Calculations on hexagonal Fe3GaSi2 (space group No. 191) with HSE03 yield a unit-cell volume of 84.72 Å³ and a number of formula units Z of 1. Calculations on rhombohedral K3Ag3SbAs (space group No. 160) with r2SCAN yield a unit-cell volume (hexagonal axes, 24 atoms) of 705.7 Å³. With PBE+D3(BJ), we obtain for hexagonal AgCuN (space group No. 194) a unit-cell volume (Z = 2) of 76.78 Å³. With PET-MAD-S 1.6 (machine-learned potential), we obtain for cubic Pb4Te3Se (space group No. 221) a unit-cell volume (8 atoms) of 271.0 Å³. With Stillinger-Weber (force field), we obtain for monoclinic Cd4SSeTe2 (space group No. 6) a unit-cell volume of 239.1 Å³ and a number of formula units Z of 1. With r2SCAN+rVV10, we obtain for monoclinic Cs2Cd2O3 (space group No. 12) a unit-cell volume (14 atoms) of 302.1 Å³. Calculations on Li6TeO6 (space group R-3) with PET-OMAD-S (machine-learned potential) yield a unit-cell volume (hexagonal axes, 39 atoms) of 396.0 Å³. With SOGGA, we obtain for monoclinic Hg2OS (space group No. 8) a unit-cell volume (16 atoms) of 317.9 Å³.